Computed values

crystal & space group & method & critical temperature T$_{c}$ (Coulomb pseudopotential μ* = 0.10) [K] & critical temperature T$_{c}$ (Coulomb pseudopotential μ* = 0.16) [K] \\
\hline
CaAu & No. 63 & PBEsol+SOC & 0.20 & 0.00 \\